Computed values

Rb3GePSe7 in P-1, Sb on Se's site, site 2i at 0.04 0.93 0.69, in the growth that favours it most | r²SCAN+rVV10 with HSE06 band edges | defect formation enthalpy with the Fermi energy at midgap 1.65 eV
CuIn2PS2 in I-4m2, Mg-on-Cu substitution, in the growth that favours it most | r²SCAN with HSE06 band edges | defect formation enthalpy with the Fermi energy at midgap -0.12 eV
6H-zinc sulfide, F-on-S substitution, site 2b at 1/3 2/3 0.29, in the growth that favours it most | r²SCAN with HSE06 band edges | defect formation enthalpy with the Fermi energy at midgap 1.00 eV
LaPS in Pnma, interstitial H, in the growth that favours it most | r²SCAN with HSE06 band edges (remark: further charges may be stable) | defect formation enthalpy with the Fermi energy at midgap 1.10 eV
alpha-quartz silica in P3_221, H at an interstitial site, in the growth that favours it most | r²SCAN with HSE06 band edges | defect formation enthalpy with the Fermi energy at midgap 1.94 eV
cubic spinel zinc indate, F-on-O substitution, in the growth that favours it most | r²SCAN with HSE06 band edges | defect formation enthalpy with the Fermi energy at midgap -1.31 eV
PtN2 in Pa-3, P on N's site, in equilibrium with the phases into which the crystal would decompose | r²SCAN with HSE06 band edges | defect formation enthalpy with the Fermi energy at midgap 1.28 eV
Mg2ZnO3 in Cmc21, N on O's site, site 4a at 0 0.33 0.89, in the growth that favours it most | r²SCAN with HSE06 band edges | defect formation enthalpy with the Fermi energy at midgap 3.01 eV